Computed values

When SrVO3(010) surface in P21/m, No. 11 (7.9 Å film) is calculated with DFT-r2SCAN, the maximum local spin moment is 0.810 μ_B. We ran PBEsol+D3(BJ) on CuF3 in C2/m and found that its maximum local spin moment is 0.147 μ_B. We ran LAK on VSnO4 in P-421m, No. 113 (2 + 2 superlattice) and found that its maximum local spin moment is 1.033 μ_B. We ran DFT (LDA) on V2MnBr6 in C2/m, No. 12 (remark: not the ground state) and found that its maximum local spin moment is 4.590 μ_B.